Simulation summary

Compound & Space group & Case & Theory & Remark & Result & measured \\
\hline
ScInZnSe3 & Cmcm & +1% biaxial strain in the (010) plane & GGA-PBEsol & doubtful & mean high-frequency relative permittivity 11.01; n$_{avg}$ (long-wavelength limit, mean over directions) 3.319 & - \\
Ga2Te3 & I41md & - & r²SCAN & - & mean high-frequency relative permittivity 7.013; n$_{avg}$ (long-wavelength limit, mean over directions) 2.648 & - \\
AlO & #71 & - & GGA-PBEsol & - & mean high-frequency relative permittivity 4.782; n$_{avg}$ (long-wavelength limit, mean over directions) 2.187 & - \\
GaAl2N2Sb & P21 & - & GGA-PBEsol & doubtful & mean high-frequency relative permittivity 12.34; n$_{avg}$ (long-wavelength limit, mean over directions) 3.513 & - \\
LiBC4As4 & P-43m & - & DFT-LDA & - & mean high-frequency relative permittivity 3.436; n$_{avg}$ (long-wavelength limit, mean over directions) 1.854; linear birefringence (e-ray index minus o-ray index) 0.000 & - \\
Mg$_{4}$BiSbAs$_{2}$O$_{12}$ & #38 & - & GGA-PBEsol & - & mean high-frequency relative permittivity 3.664; n$_{avg}$ (long-wavelength limit, mean over directions) 1.914 & - \\
ordered KTa$_{0.5}$Nb$_{0.5}$O$_{3}$ & #146 & - & DFT-LDA & - & mean high-frequency relative permittivity 3.736; n$_{avg}$ (long-wavelength limit, mean over directions) 1.933; linear birefringence (e-ray index minus o-ray index) -0.316 & KTa0.5Nb0.5O3 (alloy): refractive index 2.275 (film, at 488 nm) \\
ZnC$_{4}$H$_{4}$O$_{4}$ & #5 & - & r2SCAN+D3(BJ)-ATM & - & mean high-frequency relative permittivity 2.450; n$_{avg}$ (long-wavelength limit, mean over directions) 1.565 & - \\
Al$_{5}$P$_{3}$Se$_{3}$ & #25 & - & HLE16 & - & mean high-frequency relative permittivity 5.717; n$_{avg}$ (long-wavelength limit, mean over directions) 2.391 & - \\
BaAg2HfSe4 & I222 & - & r²SCAN & - & mean high-frequency relative permittivity 6.523; n$_{avg}$ (long-wavelength limit, mean over directions) 2.554 & - \\
NaAl$_{2}$BiO$_{6}$ & #146 & - & GGA-PBEsol & doubtful & mean high-frequency relative permittivity 5.237; n$_{avg}$ (long-wavelength limit, mean over directions) 2.288 & - \\
SrSnWO$_{6}$ & #149 & - & DFT-LDA & - & mean high-frequency relative permittivity 4.186; n$_{avg}$ (long-wavelength limit, mean over directions) 2.046; linear birefringence (e-ray index minus o-ray index) -0.327 & - \\
B$_{2}$CS & #122 & - & GGA-PBEsol & doubtful & mean high-frequency relative permittivity 7.909; n$_{avg}$ (long-wavelength limit, mean over directions) 2.812 & - \\
B$_{5}$N$_{2}$P$_{2}$As & #44 & - & EV93 & doubtful & mean high-frequency relative permittivity 8.463; n$_{avg}$ (long-wavelength limit, mean over directions) 2.909 & - \\
ordered Mg$_{0.5}$Zn$_{1.5}$GeO$_{4}$ & #8 & - & r²SCAN & - & mean high-frequency relative permittivity 4.102; n$_{avg}$ (long-wavelength limit, mean over directions) 2.025 & - \\
Sr4Sb2O & I4mm & - & GGA-PBEsol & doubtful & mean high-frequency relative permittivity 8.688; n$_{avg}$ (long-wavelength limit, mean over directions) 2.947 & - \\
Cu$_{2}$CaGeSe$_{4}$ & #121 & - & GGA-PBEsol & doubtful & mean high-frequency relative permittivity 10.04; n$_{avg}$ (long-wavelength limit, mean over directions) 3.169 & - \\
Fr2YInI6 & Fm-3m & - & r2SCAN+D3(BJ)-ATM & - & mean high-frequency relative permittivity 3.966; n$_{avg}$ (long-wavelength limit, mean over directions) 1.992; linear birefringence (e-ray index minus o-ray index) 0.000 & - \\
MgGaAlSeSTe$_{2}$ & #1 & (010) plane strained biaxially by +1.5%, remaining dimensions unchanged & r2SCAN+D4 & - & mean high-frequency relative permittivity 5.937; n$_{avg}$ (long-wavelength limit, mean over directions) 2.437 & - \\
TiPd2O6 & P-31m & - & AK13 & doubtful & mean high-frequency relative permittivity 12.56; n$_{avg}$ (long-wavelength limit, mean over directions) 3.544 & - \\
BaLuO$_{6}$Br & #149 & at p = 3 GPa & GGA-PBEsol & doubtful & mean high-frequency relative permittivity 4.146; n$_{avg}$ (long-wavelength limit, mean over directions) 2.036 & - \\
ordered Cs$_{0.5}$Rb$_{0.5}$K$_{0.5}$Na$_{0.5}$S & #25 & - & r2SCAN+D3(BJ) & - & mean high-frequency relative permittivity 3.389; n$_{avg}$ (long-wavelength limit, mean over directions) 1.841 & - \\
NaScAg$_{2}$Cl$_{6}$ & #146 & - & r2SCAN+D3(BJ)-ATM & - & mean high-frequency relative permittivity 3.424; n$_{avg}$ (long-wavelength limit, mean over directions) 1.850; linear birefringence (e-ray index minus o-ray index) -0.040 & - \\
RbCdBiF$_{6}$ & #149 & - & r2SCAN+D3(BJ)-ATM & - & mean high-frequency relative permittivity 2.204; n$_{avg}$ (long-wavelength limit, mean over directions) 1.485; linear birefringence (e-ray index minus o-ray index) -0.107 & - \\
CdScInO$_{4}$ & #74 & - & GGA-PBEsol & - & mean high-frequency relative permittivity 4.717; n$_{avg}$ (long-wavelength limit, mean over directions) 2.172 & - \\
Rb2SrMgBi2 & P-4m2 & - & GGA-PBEsol & doubtful & mean high-frequency relative permittivity 8.698; n$_{avg}$ (long-wavelength limit, mean over directions) 2.949 & - \\
Rb$_{2}$SeCl$_{4}$IBr & #107 & [100]–[001] shear strain: +1.5% & r²SCAN & - & mean high-frequency relative permittivity 3.832; n$_{avg}$ (long-wavelength limit, mean over directions) 1.958 & - \\
Sn$_{3}$SSe$_{5}$ & #146 & - & AK13 & - & mean high-frequency relative permittivity 7.223; n$_{avg}$ (long-wavelength limit, mean over directions) 2.688 & - \\
Al3PAsSb & C2221 & - & GGA-PBEsol & doubtful & mean high-frequency relative permittivity 10.27; average lattice thermal conductivity at 300 K 24.77 W/mK; orientation-averaged phonon thermal conductivity at 300 K for isotopically pure material 25.07 W/mK; n$_{avg}$ (long-wavelength limit, mean over directions) 3.205 & - \\
B6AsP3Sb2 & P1 & - & r2SCAN+D3(BJ)-ATM & doubtful & mean high-frequency relative permittivity 9.870; n$_{avg}$ (long-wavelength limit, mean over directions) 3.142 & - \\
ordered Ba$_{0.5}$Ca$_{0.5}$Mg$_{2}$SbBi & #8 & - & r²SCAN & - & mean high-frequency relative permittivity 9.742; n$_{avg}$ (long-wavelength limit, mean over directions) 3.121 & - \\
Cs$_{2}$Na$_{2}$HgSb$_{2}$ & #166 & - & HLE16 & - & mean high-frequency relative permittivity 4.439; n$_{avg}$ (long-wavelength limit, mean over directions) 2.107 & - \\